Computed values

Crystal & Space group & Theory & Result \\
\hline
Hf$_{4}$MnPd & P4/mmm & DFT-r2SCAN & V$_{zz}$ at the Mn nucleus -1.27 ×10²¹ V/m²; electric field gradient asymmetry η at the manganese nucleus 0.00; magnitude of C$_{Q}$(Mn) 10.2 MHz; highest Mn NQR frequency 3.05 MHz; V$_{zz}$ at the Pd nucleus -5.11 ×10²¹ V/m²; electric field gradient asymmetry η at the palladium nucleus 0.00 \\
lithium tantalate (LiTaO$_{3}$) & P4/mbm & DFT-r2SCAN & V$_{zz}$ at the Li nucleus 0.157 ×10²¹ V/m²; electric field gradient asymmetry η at the lithium nucleus 0.73; magnitude of C$_{Q}$(Li) 0.152 MHz; highest Li NQR frequency 0.082 MHz; V$_{zz}$ at the Ta nucleus -4.09 ×10²¹ V/m²; electric field gradient asymmetry η at the tantalum nucleus 0.00 \\
NbMo$_{2}$O$_{6}$ & P4$_{2}$nm & r²SCAN+U & V$_{zz}$ at the Nb nucleus 5.76 ×10²¹ V/m²; electric field gradient asymmetry η at the niobium nucleus 0.71; magnitude of C$_{Q}$(Nb) 44.6 MHz; highest Nb NQR frequency 7.12 MHz \\
ScAlPo$_{3}$ & Ama2 & r²SCAN+rVV10 & V$_{zz}$ at the Sc nucleus -1.08 ×10²¹ V/m²; electric field gradient asymmetry η at the scandium nucleus 0.77; magnitude of C$_{Q}$(Sc) 5.73 MHz; highest Sc NQR frequency 1.15 MHz; V$_{zz}$ at the Al nucleus -0.76 ×10²¹ V/m²; electric field gradient asymmetry η at the aluminum nucleus 0.08 \\
Fe$_{2}$CoB$_{2}$ & Immm & DFT-r2SCAN & V$_{zz}$ at the Fe nucleus -1.04 ×10²¹ V/m²; electric field gradient asymmetry η at the iron nucleus 0.57; V$_{zz}$ at the Co nucleus -2.44 ×10²¹ V/m²; electric field gradient asymmetry η at the cobalt nucleus 0.13; magnitude of C$_{Q}$(Co) 24.8 MHz; highest Co NQR frequency 5.30 MHz \\
orthorhombic Co2F5Na & No. 63 & r²SCAN+U & V$_{zz}$ at the Na nucleus -0.86 ×10²¹ V/m²; electric field gradient asymmetry η at the sodium nucleus 0.05; magnitude of C$_{Q}$(Na) 2.15 MHz; highest Na NQR frequency 1.08 MHz; V$_{zz}$ at the Co nucleus -7.76 ×10²¹ V/m²; electric field gradient asymmetry η at the cobalt nucleus 0.65 \\
FeTiO$_{4}$ & I$\bar{4}$m2 & r²SCAN+U & V$_{zz}$ at the Fe nucleus 1.79 ×10²¹ V/m²; electric field gradient asymmetry η at the iron nucleus 0.81; V$_{zz}$ at the Ti nucleus 1.01 ×10²¹ V/m²; electric field gradient asymmetry η at the titanium nucleus 0.92; magnitude of C$_{Q}$(Ti) 6.02 MHz; highest Ti NQR frequency 1.17 MHz \\
VAu$_{8}$ & I4/mmm & DFT-r2SCAN & V$_{zz}$ at the V nucleus 1.35 ×10²¹ V/m²; magnitude of C$_{Q}$(V) 1.70 MHz; highest V NQR frequency 0.364 MHz \\
Ca$_{5}$AgZn$_{4}$ & P4/mmm & DFT-r2SCAN & V$_{zz}$ at the Ag nucleus -2.00 ×10²¹ V/m²; electric field gradient asymmetry η at the silver nucleus 0.00 \\
Ca$_{2}$ZrMoO$_{6}$ & P2$_{1}$/c & r²SCAN+U & V$_{zz}$ at the Ca nucleus -2.24 ×10²¹ V/m²; electric field gradient asymmetry η at the calcium nucleus 0.30; magnitude of C$_{Q}$(Ca) 2.21 MHz; highest Ca NQR frequency 0.468 MHz; V$_{zz}$ at the Zr nucleus -5.67 ×10²¹ V/m²; electric field gradient asymmetry η at the zirconium nucleus 0.53 \\
ZnMnGa$_{4}$S$_{8}$ & C2 & DFT-r2SCAN & V$_{zz}$ at the Zn nucleus 1.40 ×10²¹ V/m²; electric field gradient asymmetry η at the zinc nucleus 0.14; magnitude of C$_{Q}$(Zn) 4.13 MHz; highest Zn NQR frequency 1.23 MHz; V$_{zz}$ at the Mn nucleus 1.24 ×10²¹ V/m²; electric field gradient asymmetry η at the manganese nucleus 0.25 \\
Sc$_{12}$MgIn$_{3}$ & P4/mmm & DFT-r2SCAN & V$_{zz}$ at the Mg nucleus -0.47 ×10²¹ V/m²; electric field gradient asymmetry η at the magnesium nucleus 0.00; magnitude of C$_{Q}$(Mg) 2.25 MHz; highest Mg NQR frequency 0.676 MHz \\
PdPS & Pbcn & r²SCAN+rVV10 & V$_{zz}$ at the P nucleus 7.14 ×10²¹ V/m²; electric field gradient asymmetry η at the phosphorus nucleus 0.97; V$_{zz}$ at the S nucleus 13.3 ×10²¹ V/m²; electric field gradient asymmetry η at the sulfur nucleus 0.71; magnitude of C$_{Q}$(S) 22.4 MHz; highest S NQR frequency 12.1 MHz \\
LaMg14Al & Amm2 & DFT-r2SCAN & V$_{zz}$ at the La nucleus -8.35 ×10²¹ V/m²; electric field gradient asymmetry η at the lanthanum nucleus 0.98; magnitude of C$_{Q}$(La) 41.6 MHz; highest La NQR frequency 7.98 MHz; V$_{zz}$ at the Al nucleus -2.79 ×10²¹ V/m²; electric field gradient asymmetry η at the aluminum nucleus 0.05 \\
SrLaGa$_{2}$ & P2$_{1}$/m & DFT-r2SCAN & V$_{zz}$ at the Sr nucleus -1.97 ×10²¹ V/m²; electric field gradient asymmetry η at the strontium nucleus 0.91; magnitude of C$_{Q}$(Sr) 14.5 MHz; highest Sr NQR frequency 2.25 MHz; V$_{zz}$ at the La nucleus 6.58 ×10²¹ V/m²; electric field gradient asymmetry η at the lanthanum nucleus 0.01 \\
germanium monosulfide (GeS) & R3m & r²SCAN+rVV10 & V$_{zz}$ at the Ge nucleus -2.86 ×10²¹ V/m²; electric field gradient asymmetry η at the germanium nucleus 0.00; magnitude of C$_{Q}$(Ge) 13.6 MHz; highest Ge NQR frequency 2.26 MHz; V$_{zz}$ at the S nucleus -2.17 ×10²¹ V/m²; electric field gradient asymmetry η at the sulfur nucleus 0.00 \\
Rb$_{8}$Fe$_{2}$O$_{7}$ & P2$_{1}$/c & r²SCAN+U & V$_{zz}$ at the Fe nucleus 3.93 ×10²¹ V/m²; electric field gradient asymmetry η at the iron nucleus 0.29 \\
Sc3PdAu2 & P4/mmm & DFT-r2SCAN & V$_{zz}$ at the Pd nucleus -0.44 ×10²¹ V/m²; electric field gradient asymmetry η at the palladium nucleus 0.00; magnitude of C$_{Q}$(Pd) 6.96 MHz; highest Pd NQR frequency 2.09 MHz \\
V$_{2}$FeCoP$_{2}$ & Pmc2$_{1}$ & DFT-r2SCAN & V$_{zz}$ at the Fe nucleus 1.38 ×10²¹ V/m²; electric field gradient asymmetry η at the iron nucleus 0.49; V$_{zz}$ at the Co nucleus -1.63 ×10²¹ V/m²; electric field gradient asymmetry η at the cobalt nucleus 0.58; magnitude of C$_{Q}$(Co) 16.6 MHz; highest Co NQR frequency 3.42 MHz \\
C$_{9}$H$_{20}$Cl$_{4}$N$_{4}$O$_{2}$Si & P2$_{1}$ & r²SCAN+rVV10 & V$_{zz}$ at the Si nucleus -6.46 ×10²¹ V/m²; electric field gradient asymmetry η at the silicon nucleus 0.75 \\
LaY2Cu & P4/mmm & DFT-r2SCAN & V$_{zz}$ at the La nucleus -13.4 ×10²¹ V/m²; electric field gradient asymmetry η at the lanthanum nucleus 0.00; magnitude of C$_{Q}$(La) 66.6 MHz; highest La NQR frequency 14.3 MHz; V$_{zz}$ at the Y nucleus -1.34 ×10²¹ V/m²; electric field gradient asymmetry η at the yttrium nucleus 0.00 \\
Sr$_{2}$Pt$_{4}$Ge$_{3}$P & P$\bar{4}$m2 & DFT-r2SCAN & V$_{zz}$ at the Sr nucleus 0.79 ×10²¹ V/m²; electric field gradient asymmetry η at the strontium nucleus 0.72; magnitude of C$_{Q}$(Sr) 5.80 MHz; highest Sr NQR frequency 0.924 MHz; V$_{zz}$ at the P nucleus -3.77 ×10²¹ V/m²; electric field gradient asymmetry η at the phosphorus nucleus 0.00 \\
Sr$_{6}$Ni$_{2}$RuO$_{12}$ & C2/m & r²SCAN+U & V$_{zz}$ at the Ni nucleus 0.42 ×10²¹ V/m²; electric field gradient asymmetry η at the nickel nucleus 0.27; magnitude of C$_{Q}$(Ni) 1.65 MHz; highest Ni NQR frequency 0.835 MHz; V$_{zz}$ at the Ru nucleus -4.82 ×10²¹ V/m²; electric field gradient asymmetry η at the ruthenium nucleus 0.00 \\
La$_{3}$CoIn$_{3}$Si$_{2}$ & P$\bar{6}$2m & DFT-r2SCAN & V$_{zz}$ at the Si nucleus -4.59 ×10²¹ V/m²; electric field gradient asymmetry η at the silicon nucleus 0.00 \\